With PBE0, we obtain for RbF3 (No. 166) a DFT-PBE0 energy gap Eg of 5.19 eV.